RbCdF3 [R-3c] by DFT-r2SCAN => E_above_hull 0.0 meV atom⁻¹, cohesive energy per atom 3.60 eV atom⁻¹, ρ 4.94 g/cm^3; vs experiment: RbCdF3 (perovskite (cubic), Pm-3m): density = 4.971 g/cm³ (298 K, X-ray)
C36H12F4N4 [P-1] by r2SCAN+rVV10 => electron DOS effective mass 4.1 m0, electron effective density of states (Nc) at 300 K 2.1e+20 cm⁻³, energy offset of the second conduction band from the first 2.17 eV, hole effective mass mp* 2.8 m0, m*_DOS,h 3.8 m0, effective valence band density of states (300 K) 1.9e+20 cm⁻³
trigonal diyttrium dioxide sulfide, mobile holes (h⁺) by r2SCAN + spin-orbit coupling => Seebeck coefficient S at T = 900 K and doping concentration 1e+18 cm⁻³ 739 μV/K, Seebeck coefficient S at T = 900 K and doping concentration 1e+19 cm⁻³ 541 μV/K, Seebeck coefficient S at T = 900 K and doping concentration 1e+20 cm⁻³ 344 μV/K, Seebeck coefficient S at T = 900 K and doping concentration 1e+21 cm⁻³ 153 μV/K
Os-Al compound OsAl [Pm-3m] by DFT-r2SCAN (remark: metallic, and in good metals electrons carry most of the heat) => B/G ratio 1.93, longitudinal sound velocity 5.69 km/s, transverse acoustic velocity 3.15 km/s, Debye-averaged speed of sound 3.51 km/s, Debye temperature θD 439 K, minimum lattice thermal conductivity 1.2 W m⁻¹ K⁻¹
BaCaAg4 [P6/mmm] by DFT-r2SCAN => worst-axis resistivity scaling figure of merit ρ0 × λ 41.8 ×10⁻¹⁶ Ω m²
ordered Ba0.5Sr0.5Ag [Amm2] by DFT-r2SCAN => barium electric field gradient (Vzz) -1.40 ×10²¹ V/m², asymmetry parameter of the electric field gradient at Ba 0.97, absolute value of the nuclear quadrupole coupling constant of barium 7.96 MHz, max. NQR freq. (Ba) 4.56 MHz, strontium electric field gradient (Vzz) 2.08 ×10²¹ V/m², asymmetry parameter of the electric field gradient at Sr 0.01
lanthanum diantimonide (LaSb2) [Cmmm], in the unit cell of LaBi2 by DFT-PBEsol => mean nearest-neighbor separation 3.215 Å, mean radius of the first coordination shell around the antimony site 3.487 Å
ordered TiFeRhIn0.5Al0.5 [P-4m2] by r2SCAN + spin-orbit coupling => orbital moment of Fe for a-axis magnetisation 0.047 Bohr magnetons, orbital moment of Rh for a-axis magnetisation 0.004 Bohr magnetons
MnCrTi(PO4)3 [R3c] by r2SCAN+U => square root of the c-axis mean-square displacement (MSD) of Mn at 298 K 0.067 Å, root mean square atomic displacement (Mn, ⊥ c, 298 K) 0.108 Å, square root of the c-axis mean-square displacement (MSD) of Cr at 298 K 0.059 Å, root mean square atomic displacement (Cr, ⊥ c, 298 K) 0.063 Å, square root of the c-axis mean-square displacement (MSD) of Ti at 298 K 0.060 Å, root mean square atomic displacement (Ti, ⊥ c, 298 K) 0.066 Å
terbium cobalt germanide (Tb2CoGe2) [C2/m] by DFT-r2SCAN => D(EF) 0.47 per eV per atom
lanthanum scandium manganese germanide (LaScMnGe2) [I-4m2] by DFT-r2SCAN => D(EF) 0.12 per eV per atom
scandium indium gallium sulfide (Sc7InGa2S12) [P-1] by r2SCAN+rVV10 => modulus of rigidity (G) 30 GPa, Young's modulus 74 GPa
Mg10Si3O14(OH)4 [Pnnm] by DFT-HSE06 => calculated band-gap energy 7.12 eV
Ga-Sn-Bi compound GaSn2Bi [R3m] by r2SCAN+rVV10 => cell volume per atom 27.4 Å³ per atom
barium tin sulfide (Ba3SnS5) [I4/mcm] by r2SCAN+rVV10 => valence-band separation Ev1 − Ev2 0.16 eV
InSe3 [P1], electrons by r2SCAN + spin-orbit coupling (remark: The undoped crystal's own electrons and holes change the coefficient by 10 μV/K or more up to 10¹⁸ per cm³ at 900 K, and the second set's often at heavier doping and lower temperature too. Those values hang on the gap, and on giving electrons and holes the same relaxation time. r2SCAN usually makes a gap too narrow. HSE06 gives these bands a gap of 1.40 eV) => Seebeck coefficient S at T = 300 K and doping concentration 1e+18 cm⁻³ -478 μV/K, Seebeck coefficient S at T = 300 K and doping concentration 1e+19 cm⁻³ -282 μV/K, Seebeck coefficient S at T = 300 K and doping concentration 1e+20 cm⁻³ -112 μV/K, Seebeck coefficient S at T = 300 K and doping concentration 1e+21 cm⁻³ -26 μV/K